K4AgAu in No. 97; PBEsol; net magnetic moment 0.00 μB/formula unit
NiCrAsO6 in No. 102; r2SCAN+U; net magnetic moment 3.00 μB/formula unit
YO(OH) (yttrium oxide hydroxide) in No. 113; PBE; net magnetic moment 0.00 μB/formula unit
NiSbS in Pmn21; r²SCAN; net magnetic moment 0.5 μB/formula unit
TbNiC2 in Amm2; r²SCAN (remark: 4f moments left out); net magnetic moment 0.00 μB/formula unit
BeSe (beryllium selenide) in No. 186; HSE06; net magnetic moment 0.00 μB/formula unit
Zr8In in No. 139; r²SCAN; net magnetic moment 0.00 μB/formula unit
YAg4Sn3Te8 in No. 166; r²SCAN; net magnetic moment 0.00 μB/formula unit